DFT results

r2SCAN gives Mg5Re2H12 in R-3m a mass per unit volume of 4.57 g/cm³, an energy relative to competing phases of 26 meV atom⁻¹ and an atomization energy per atom of 3.00 eV per atom.
r²SCAN+rVV10 predicts that amorphous Sn0.45Zn0.21Ga0.2Zr0.14O1.69 (remark: a learned potential made the glass) has a dens. of 6.08 g/cm³.
r2SCAN gives Be2SnGeP4 in I-4 a mass per unit volume of 3.70 g/cm³, an energy relative to competing phases of 14 meV atom⁻¹ and an atomization energy per atom of 3.84 eV per atom.
HSE06 gives BaSr2Bi2 in P-3m1 a mass per unit volume of 5.433 g/cm³ and an avg. NN distance at the Bi site (7 neighbors) of 3.541 angstrom.
r2SCAN predicts that LaScHfO5 in C2/m has a mass per unit volume of 6.77 g/cm³, an energy relative to competing phases of 180 meV atom⁻¹ and an atomization energy per atom of 7.24 eV per atom.
r2SCAN predicts that BaAg3Ga2 in P6/mmm has a mass per unit volume of 7.53 g/cm³, an energy relative to competing phases of 89 meV atom⁻¹, an atomization energy per atom of 2.93 eV per atom and a N(EF) of 0.63 per eV per atom.
r2SCAN predicts that YZrZn6 in P-6m2 (remark: elastically unstable) has a mass per unit volume of 6.97 g/cm³.
r²SCAN+rVV10 predicts that amorphous Si0.56Ti0.21Ca0.13B0.1O1.82 (remark: a learned potential made the glass) has a dens. of 2.60 g/cm³.
r2SCAN gives Y2ScMg6 in P6/mmm a mass per unit volume of 2.69 g/cm³.
r2SCAN gives PdPtP4 in P21/c a mass per unit volume of 7.50 g/cm³, an energy relative to competing phases of 31 meV atom⁻¹ and an atomization energy per atom of 4.50 eV per atom.
r²SCAN+U+rVV10 gives CoMoSeO6 in P21212 a mass per unit volume of 4.99 g/cm³.
r2SCAN gives Mg3Mn2N4 in P2/m a mass per unit volume of 3.91 g/cm³, an energy relative to competing phases of 179 meV atom⁻¹, an atomization energy per atom of 4.07 eV per atom and a N(EF) of 0.19 per eV per atom.
r²SCAN+U gives Ni6SiO8 in Fm-3m a mass per unit volume of 5.94 g/cm³.
r2SCAN gives CoMnN2 in R3m a mass per unit volume of 5.75 g/cm³, an energy relative to competing phases of 103 meV atom⁻¹, an atomization energy per atom of 4.58 eV per atom and a N(EF) of 0.31 per eV per atom.
When Te (hexagonal (trigonal symmetry), P3121) is measured, the density is 6.24 g/cm³ (298 K). r²SCAN+D3(BJ) predicts that Te in C2/c has a mass per unit volume of 5.425 g/cm³, a mean NN distance of 2.756 angstrom, an a-axis lattice constant of 22.07 angstrom, a length of lattice vector b of 11.58 angstrom, a lattice parameter c of 9.895 angstrom and a β (conventional cell) of 98.74 °.
r2SCAN predicts that HfVSi4C6 in Cm has a mass per unit volume of 4.987 g/cm³, a mean NN distance of 1.917 angstrom, an a-axis lattice constant of 5.546 angstrom, a length of lattice vector b of 9.611 angstrom, a lattice parameter c of 5.527 angstrom and a β (conventional cell) of 110.7 °.